DFT results

Zr$_3$SiO$_8$ (#121)
functional: DFT-HSE06
net moment: 0.00 μB/formula unit